First-principles data

CsIn2PuI6 (space group P1) was studied in r2SCAN+U, where its ΔHf equals -1.15 eV per atom.
Within r²SCAN, Zr2Ni3RhSi4 (space group P-4m2) is found to have a ΔHf of -0.89 eV per atom.
Within PET-OMAD-S (machine-learned potential), Al₂Sr₂Si₂P₃N₃ (space group No. 1) is found to have a ΔHf of -0.93 eV per atom.
As measured, GeSe2 (phase not stated) has a formation enthalpy of -93.2 kJ/mol (298.15 K). GeSe2 (space group Fdd2) was studied in r²SCAN, where its ΔHf equals -0.31 eV per atom.
YPb₂TlCl₈ (space group No. 10) was studied in r2SCAN+rVV10, where its ΔHf equals -1.78 eV per atom.
AuAsSe₄ (space group No. 2) was studied in rVV10, where its ΔHf equals 0.09 eV per atom.
Within MACE-MPA-0 (machine-learned potential), W3Ti (space group Pm-3n) is found to have a ΔHf of 0.11 eV per atom.
Within r²SCAN, ZnSrS₂ (space group No. 15) is found to have a ΔHf of -1.64 eV per atom.